Simulation summary

Al$_{2}$GaN$_{6}$Sc$_{3}$ (space group Cm) by DFT (r2SCAN) => unit-cell volume (24 atoms) 301.9 Å³, volume per atom 12.58 Å³
B$_{6}$SZr$_{4}$ (space group P$\bar{6}$m2) by DFT (r2SCAN) => unit cell volume 126.9 Å³, number of atoms in the cell 11